First-principles data

SrAgSi3 (I4mm) by PET-MAD-S 1.6 (machine-learned potential) => min. optical phonon freq. at Γ (imag. as negative) 95.93 cm⁻¹
AlNiPdHf (F-43m) by MACE-MPA-0 (machine-learned potential) => min. optical phonon freq. at Γ (imag. as negative) 90.45 cm⁻¹
GaInTe2 (P3m1), -2.4% biaxial strain in the (0001) plane by r²SCAN+D3(BJ) => min. optical phonon freq. at Γ (imag. as negative) 15.68 cm⁻¹
Rb2SrCd2O4 (C2/m) by MACE-MPA-0+D3(BJ) (machine-learned potential) => min. optical phonon freq. at Γ (imag. as negative) 64.63 cm⁻¹
HfSn2O6 (P-31m), -1.2% uniaxial strain along [0001] by PET-MAD-S 1.6+D3(BJ) (machine-learned potential) => min. optical phonon freq. at Γ (imag. as negative) 99.08 cm⁻¹
Ga2IrSc (Cmcm) by DFT-PBEsol => min. optical phonon freq. at Γ (imag. as negative) 65.35 cm⁻¹
RhNb (P4/mmm), +0.8% biaxial strain in the (100) plane by SevenNet-l3i5 (machine-learned potential) => min. optical phonon freq. at Γ (imag. as negative) 82.82 cm⁻¹
Ca6Ge2O (Fm-3m) by hybrid DFT (HSE06) => min. optical phonon freq. at Γ (imag. as negative) -66.42 cm⁻¹
chalcopyrite AlCuSe2 (I-42d) by DFT-PBEsol => min. optical phonon freq. at Γ (imag. as negative) 61.21 cm⁻¹, Tr(κL)/3 at room temperature 6.580 W/(m K), κL (⊥ c, 300 K) 6.617 W/(m K), average lattice thermal conductivity of the isotopically pure crystal at room temperature 6.660 W/(m K)
HfTe (I41md), +6.75% shear strain between [110] and [001] by DFT (r2SCAN) => min. optical phonon freq. at Γ (imag. as negative) 92.57 cm⁻¹
SnCdAg2S4 (Pm) by DFT (LDA) => min. optical phonon freq. at Γ (imag. as negative) 24.25 cm⁻¹
RbHgAlF6 (P312) by SevenNet-0 (machine-learned potential) => min. optical phonon freq. at Γ (imag. as negative) 42.27 cm⁻¹
MnRb2Cl5Br (I4mm) by hybrid DFT (HSE06) => min. optical phonon freq. at Γ (imag. as negative) 33.16 cm⁻¹
CaCdSi (F-43m) by DFT (r2SCAN) => min. optical phonon freq. at Γ (imag. as negative) 144.1 cm⁻¹, Tr(κL)/3 at room temperature 4.036 W/(m K), average lattice thermal conductivity of the isotopically pure crystal at room temperature 4.105 W/(m K)
NbTa2S4 (Pm) by PET-MAD-S 1.6 (machine-learned potential) => min. optical phonon freq. at Γ (imag. as negative) 76.47 cm⁻¹
Ru2CaO6 (P-31m) by DFT (r2SCAN) => min. optical phonon freq. at Γ (imag. as negative) 148.3 cm⁻¹